BaCaSn (Pnma) / r2SCAN meta-GGA / unit cell volume (Z = 4) 457.8 Å³